RuW₄Nb₂Ta (space group R3̄m) was studied in HSE06, where its volume of the unit cell (hexagonal axes, Z = 3) equals 388.6 Å³.

Within r2SCAN, Co₂Ti₁₃ (space group P1̄) is found to have a volume of the unit cell of 243.5 Å³ and a number of atoms in the cell of 15.

hexagonal close-packed rhodium metal was studied in PET-OMAD-S (machine-learned potential), where its volume of the unit cell (2 atoms) equals 26.95 Å³.

Within r2SCAN, FeSc₆Sb₂ (space group P6̄2m) is found to have a volume of the unit cell (9 atoms) of 199.8 Å³.

Ga2PSb (space group Cm) was studied in PBEsol, where its volume of the unit cell equals 384.7 Å³, its number of formula units Z equals 4 and its volume per atom equals 24.04 Å³.

Co₉VTa₂ (space group P4/mmm) was studied in r2SCAN, where its volume of the unit cell (Z = 1) equals 138.4 Å³.

Ti2MoAl (space group P4/mmm) was studied in PBEsol, where its volume of the unit cell equals 62.66 Å³ and its number of formula units Z equals 1.

Within PBE, CoPtTe₂ (space group R3̄m) is found to have a volume of the unit cell (hexagonal axes, 12 atoms) of 270.7 Å³.

Within r²SCAN+rVV10, Sn₄Ca₃Se₇ (space group I4/mmm) is found to have a volume of the unit cell of 742.3 Å³ and a number of atoms in the cell of 28.

Al₂GaBaLiN₄ (space group P4₂/m) was studied in r²SCAN+rVV10, where its volume of the unit cell (36 atoms) equals 439.2 Å³.

In₈P₆AsSb (space group Cm) was studied in PBE, where its volume of the unit cell equals 895.2 Å³ and its number of formula units Z equals 2.

BeSiAsP (space group Cc) was studied in r2SCAN, where its volume of the unit cell equals 284.3 Å³, its number of formula units Z equals 4 and its volume per atom equals 17.77 Å³.

Within LDA, rock-salt LaSe (space group Fm-3m) is found to have a volume of the unit cell of 213.6 Å³ and a number of formula units Z of 4.

InNiCoZr₂ (space group Cmmm) was studied in PBEsol, where its volume of the unit cell equals 331.4 Å³, its number of formula units Z equals 4 and its volume per atom equals 16.57 Å³.

Within PET-OMat-S+D3(BJ) (machine-learned potential), FeCaOSe (space group P2₁) (remark: doubtful) is found to have a volume of the unit cell of 145.2 Å³ and a number of atoms in the cell of 8.

Within r2SCAN, InScTe₂ (space group R3̄m) is found to have a volume of the unit cell (hexagonal axes, 12 atoms) of 371.0 Å³ and a volume per atom of 30.92 Å³.

Within r²SCAN+rVV10, Ag₂CoSc₃ (space group Cmmm) is found to have a volume of the unit cell of 431.9 Å³ and a number of formula units Z of 4.

Within WC, BaZrO₃ (barium zirconate) (space group I4/mcm) is found to have a volume of the unit cell of 293.8 Å³, a number of formula units Z of 4 and a volume per atom of 14.69 Å³.

Within r²SCAN+rVV10, ZnBr2 (space group P3121) is found to have a volume of the unit cell (9 atoms) of 258.5 Å³ and a volume per atom of 28.72 Å³.

Within optB86b-vdW, Na2SO3 (space group P-3) is found to have a volume of the unit cell of 157.9 Å³ and a number of formula units Z of 2.

Cd₂ZnS₂Se (space group P3m1) was studied in RPBE, where its volume of the unit cell equals 157.3 Å³ and its number of formula units Z equals 1.

Within CHGNet 0.3.0 (machine-learned potential), Sn₆Ni₂Co (space group I4/mmm) is found to have a volume of the unit cell of 362.2 Å³ and a number of atoms in the cell of 18.

SrZnSn5 (space group Cmc21) was studied in r2SCAN, where its volume of the unit cell equals 856.0 Å³ and its number of formula units Z equals 4.

Ta4Se3S3 (space group Pm) was studied in r2SCAN, where its volume of the unit cell equals 191.1 Å³ and its number of atoms in the cell equals 10.